We ran DFT (r2SCAN) on BiSn₃Au₄ (Cmmm) and found that its colour CIELAB (L*) is 92, its colour CIELAB (a*) is -1, its colour CIELAB (b*) is -3 and its colour CIELAB (C*) is 3.
When WNa₄O₅ (C2/m) is calculated with DFT (r2SCAN), the volume is 12 Å³ per atom.
When the (001) surface of Tb3MnB7 (Cmcm) (ending in B over B and TbMnB) is calculated with DFT (r2SCAN), the work function is 4.1 eV.
We ran PBEsol+DMFT on RhLiAg₂H₆ (P-3m1) and found that its largest lasting moment of a d shell in the paramagnet is 0.000 μB and its largest instantaneous moment of a d shell is 1.071 μB.
We ran r2SCAN+rVV10 on RuTe8Cl2 (C2/c) and found that its electrons per atom (filled shells, Cl 3p) is 5.6 and its band centre from the valence band top (filled shells, Cl 3p) is -2.62 eV.
When Fe₅Mo (C2/m) is calculated with DFT (LDA), the magnetic moment is 1.6 μB per atom.
When CeSF (P4/nmm) (at 600 K) is calculated with DFT (r2SCAN), the frequency below which heat is carried (50%) is 66 cm-1 and the frequency below which heat is carried (90%) is 197 cm-1.
We ran DFT (PBEsol) on RhNiAl2 (Pmma) and found that its density of states within about 0.2 eV of the Fermi level is 0.438 states/eV per atom.
We ran DFT (r2SCAN) on ordered ZnGe₀.₅Si₀.₅N₂ (P2₁) and found that its electronic permittivity by r2SCAN is 5.11.
We ran dielectric-dependent hybrid r2SCAN on GaCuSe₂ (I-42d) and found that its theoretical band gap with spin-orbit coupling is 1.35 eV. Experiment gives GaCuSe2 (I-42d) a band gap of 1.67 eV (chalcopyrite, direct).
When GaLa₄Te₂Se (P2/m) is calculated with r2SCAN+rVV10, the interband ε2 (0.5 eV) is 18, the interband ε2 (0.75 eV) is 23, the interband ε2 (1 eV) is 18, the interband ε2 (1.25 eV) is 14, the interband ε2 (1.5 eV) is 8.7 and the interband ε2 (2 eV) is 6.8.
When Cd₃Be₃S₅Se (P3m1) is calculated with DFT (r2SCAN), the lowest optical phonon at the zone centre (negative if imaginary) is 24.44 cm⁻¹, the mean lattice thermal conductivity at 300 K is 3.770 W/(m K), the lattice thermal conductivity across the c axis at 300 K is 4.817 W/(m K) and the mean lattice thermal conductivity at 300 K with a single isotope of each element is 3.864 W/(m K).
We ran DFT (r2SCAN) on CeCoSi (P4/nmm) and found that its width of hyperbolic range is 0.00 eV and its mean interband ε2 from 800 to 2500 nm is 28.
When RuNi5 (Amm2) (+3.6% biaxial strain in the (010) plane) is calculated with hybrid DFT (HSE06) (remark: doubtful: the cells may be in different spin or electronic states, so their differences needn't come from the stated change), the magnetic moment is 0.9 μB per atom.
We ran DD-RSH-CAM with spin-orbit coupling on wurtzite CdS (structure from r2SCAN with the rVV10 vdW correction) and found that its theoretical least direct gap is 2.80 eV. Measurements on it find a band gap of 2.4 eV (bulk).
When a-Si-Ti-La-Zr-O (cation ratio Si:Ti:La:Zr = 51:25:18:6) is calculated with r2SCAN+rVV10 (remark: a learned potential made the glass), the density is 3.69 g/cm³.
We ran DFT (r2SCAN) on Zn₁₁CuHf (C2/m) and found that its quadrupole coupling size (Cu) is 5.42 MHz and its highest NQR line (Cu) is 2.81 MHz.
When the (110) surface of NaAlTe2 (I4/mcm) (ending in half a plane of Na over Te, from the bulk band edges) is calculated with r2SCAN+rVV10, the surface ionization energy is 4.1 eV.
We ran DFT (r2SCAN) on IrRu₂LaB₂ (Cmmm) and found that its mean Bader basin volume (La) is 18.1 Å³, its mean Bader basin volume (Ir) is 17.5 Å³, its mean Bader basin volume (Ru) is 15.4 Å³ and its mean Bader basin volume (B) is 7.7 Å³.
We ran DFT (r2SCAN) on MgCaBa (Imma) and found that its elastic constant (C44) is 9.7 GPa, its elastic constant (C55) is 9.6 GPa and its elastic constant (C66) is 6.7 GPa.
When Fr₃H₂Br (P-3m1) is calculated with hybrid DFT (HSE06), the theoretical least direct gap is 3.38 eV, the theoretical band gap with spin-orbit coupling is 3.23 eV and the theoretical least direct gap with spin-orbit coupling is 3.35 eV.
When S_Cl in Cs₂GeCl₆ (Fm-3m) is calculated with hybrid DFT (HSE06) (remark: further charges may be stable), the transition level above valence band (+3/+1) is 1.05 eV, the transition level below conduction band (+3/+1) is 2.42 eV, the transition level above valence band (+1/0) is 2.11 eV, the transition level below conduction band (+1/0) is 1.36 eV, the transition level above valence band (0/-1) is 2.69 eV and the transition level below conduction band (0/-1) is 0.77 eV.
When conduction electrons in MoMg₃N₄ (C2/m) is calculated with HSE06 + SOC, the Seebeck coefficient at 900 K (doping 1e+18 per cm³) is -721 μV/K, the Seebeck coefficient at 900 K (doping 1e+19 per cm³) is -523 μV/K, the Seebeck coefficient at 900 K (doping 1e+20 per cm³) is -327 μV/K and the Seebeck coefficient at 900 K (doping 1e+21 per cm³) is -147 μV/K.
When a neutral O interstitial in MgNiF5 (C2/c) (28-atom cell, from the pure elements) is calculated with DFT (PBEsol) (remark: not the ground state), the formation energy is 2.1 eV.
When S_Hg in Zn₂HgS₃ (Fdd2) (Δμ at the growth limit of lowest defect ΔHf) is calculated with r2SCAN with HSE06 band edges (remark: further charges may be stable), the formation energy with Fermi level at valence band top (charge +2) is 1.01 eV, the formation energy with Fermi level at valence band top (charge +1) is 1.18 eV, the formation energy with Fermi level at valence band top (charge 0) is 1.90 eV, the formation energy with Fermi level at valence band top (charge -1) is 3.55 eV and the formation energy with Fermi level at valence band top (charge -2) is 5.12 eV.
We ran r2SCAN+rVV10 shifted to the HSE06 gap on C6H16N2S4W (P-1) and found that its refractive index at long wavelengths is 2.00, its electronic permittivity is 4.02, its refractive index at 589 nm is 2.12, its birefringence at long wavelengths is 0.041, its birefringence at 589 nm is 0.066 and its Abbe number is 10.
We ran hybrid DFT (HSE06) on AgRaPoF (P4/nmm) and found that its theoretical smallest direct gap is 1.304 eV.
When NH₄HS₂O₇ (P2₁/c) is calculated with hybrid DFT (HSE06), the theoretical band gap is 7.6 eV.
We ran r2SCAN+U+rVV10 on the (110) surface of CrF4 (C2/c) (ending in F over F, F, F, F and F) and found that its outer atoms move out from slab middle (F) is 0.02 Å.
We ran DFT (r2SCAN) on InZn₂Pt₂RhY₃ (Amm2) and found that its states at the Fermi level is 0.73 per eV per atom.
We ran r2SCAN shifted to the HSE06 gap + SOC on PbFCl-type SrIF and found that its refractive index at long wavelengths is 1.87, its electronic permittivity is 3.49, its refractive index at 589 nm is 1.91, its birefringence at long wavelengths is 0.058, its birefringence at 589 nm is 0.064 and its Abbe number is 30.
When Rb3Ba2USe6 (C2/m) is calculated with r2SCAN+rVV10, the volume is 35 Å³ per atom.